First-principles data

Ag2MnSb2S6 (C2/m) | r2SCAN | energy above the hull (EAH) 56 meV/atom | cohesive energy per atom 3.24 eV atom⁻¹ | DOS at E_F 0.34 per eV per atom | γ_band 8.8 mJ/(mol K²) | mass per unit volume 5.06 g/cm3 | ΔE_f with SOC -0.343 eV atom⁻¹